formula; space group; system; method; result; expt.
C3 Co6 In2 Mg1 Ru3; C2/m; -; PBEsol+DMFT; electronic specific heat coefficient 63.06 mJ/(mol K²); -
potassium silver bromide K2Ag3Br8; C2/m; -; r2SCAN+rVV10; "formation energy relative to the convex hull 67 meV atom⁻¹; cohesive energy E_c 2.57 eV atom⁻¹; DOS at the Fermi level 0.48 per eV per atom; unenhanced Sommerfeld coefficient γ 14.7 mJ/(mol K²); D_calc 4.16 g/cc"; -
Ca2YPd9 intermetallic; P4/mmm; -; DFT (r2SCAN); "formation energy relative to the convex hull 34 meV atom⁻¹; cohesive energy E_c 4.41 eV atom⁻¹; DOS at the Fermi level 0.64 per eV per atom; unenhanced Sommerfeld coefficient γ 18.1 mJ/(mol K²); D_calc 9.10 g/cc"; -
pyrite-type ZnSe2; Pa-3; -; PBEsol, harmonic, at constant volume; isochoric heat capacity at T = 298 K from harmonic lattice dynamics (DFT-PBEsol) 72.0 J/(mol K); -
TiCo3Al2 intermetallic; P4/mmm; (110) facet, 4.1 Å thin film; PBEsol+DMFT; electronic specific heat coefficient 22.644 mJ/(mol K²); -
CaMn3V4O12; Im-3; -; DFT (r2SCAN); "formation energy relative to the convex hull 1 meV atom⁻¹; cohesive energy E_c 5.80 eV atom⁻¹; DOS at the Fermi level 0.48 per eV per atom; unenhanced Sommerfeld coefficient γ 22.8 mJ/(mol K²); D_calc 4.98 g/cc"; -
Br5 I1 K6; C2/m; -; r2SCAN+rVV10; "lattice vibrational entropy at 50 K 113 J/(mol K); lattice vibrational entropy at 100 K 264 J/(mol K); lattice vibrational entropy at 200 K 454 J/(mol K); lattice vibrational entropy at 298 K 570 J/(mol K); lattice vibrational entropy at 600 K 778 J/(mol K); lattice vibrational entropy at 1000 K 930 J/(mol K)"; -
Mn23B6; Fm-3m; -; DFT (r2SCAN); "formation energy relative to the convex hull 41 meV atom⁻¹; cohesive energy E_c 3.99 eV atom⁻¹; DOS at the Fermi level 0.57 per eV per atom; unenhanced Sommerfeld coefficient γ 39.2 mJ/(mol K²); D_calc 6.76 g/cc"; -
monoclinic Mg4Zn7; -; -; DFT (r2SCAN); "formation energy relative to the convex hull 3 meV atom⁻¹; cohesive energy E_c 1.71 eV atom⁻¹; DOS at the Fermi level 0.22 per eV per atom; unenhanced Sommerfeld coefficient γ 5.7 mJ/(mol K²); D_calc 5.15 g/cc"; density = 4.8 g/cm³ (directly measured density)
cesium tin chloride Cs3Sn4Cl12; Im-3m; -; r2SCAN+rVV10; "formation energy relative to the convex hull 62 meV atom⁻¹; cohesive energy E_c 3.27 eV atom⁻¹; DOS at the Fermi level 0.12 per eV per atom; unenhanced Sommerfeld coefficient γ 5.5 mJ/(mol K²); D_calc 3.38 g/cc; formation energy with SOC -1.581 eV atom⁻¹"; -
barium titanium tin oxide Ba2TiSnO6; Fm-3m; -; DFT (r2SCAN); "C_v(50 K) 34 J/(mol K); C_v(100 K) 93 J/(mol K); C_v(200 K) 169 J/(mol K); C_v(298 K) 204 J/(mol K); C_v(600 K) 236 J/(mol K); C_v(1000 K) 244 J/(mol K)"; -
titanium gallium phosphide Ti2GaP; R-3m; -; PBEsol+DMFT; electronic specific heat coefficient 7.836 mJ/(mol K²); -
ordered In0.5Al0.5BO3; R-3; -; DFT (r2SCAN); "C_v(50 K) 5.5 J/(mol K); C_v(100 K) 21.0 J/(mol K); C_v(200 K) 53.0 J/(mol K); C_v(298 K) 74.0 J/(mol K); C_v(600 K) 104.0 J/(mol K); C_v(1000 K) 116.0 J/(mol K)"; -
cerium neptunium zirconium nitride Ce2NpZrN4; P2/m; -; DFT (r2SCAN); "formation energy relative to the convex hull 5 meV atom⁻¹; cohesive energy E_c 6.39 eV atom⁻¹; DOS at the Fermi level 0.72 per eV per atom; unenhanced Sommerfeld coefficient γ 13.60 mJ/(mol K²); D_calc 9.39 g/cc; formation energy with SOC -1.751 eV atom⁻¹"; -
ScIr2Ga2 intermetallic; P4/mbm; -; DFT (r2SCAN); "formation energy relative to the convex hull 106 meV atom⁻¹; cohesive energy E_c 5.47 eV atom⁻¹; DOS at the Fermi level 0.40 per eV per atom; unenhanced Sommerfeld coefficient γ 4.70 mJ/(mol K²); D_calc 12.27 g/cc; formation energy with SOC -0.660 eV atom⁻¹"; -
CaAgBi intermetallic; P6_3mc; -; r2SCAN+rVV10; "lattice vibrational entropy at 50 K 24.9 J/(mol K); lattice vibrational entropy at 100 K 59.7 J/(mol K); lattice vibrational entropy at 200 K 105.9 J/(mol K); lattice vibrational entropy at 298 K 134.7 J/(mol K); lattice vibrational entropy at 600 K 186.3 J/(mol K); lattice vibrational entropy at 1000 K 224.4 J/(mol K)"; -